First-principles data

compound; symmetry; functional; net magnetic moment [μB/formula unit]
Sr₂Sn(Se₄)(OH)₆·6H₂O; P1̄, #2; r2SCAN+rVV10; 0.00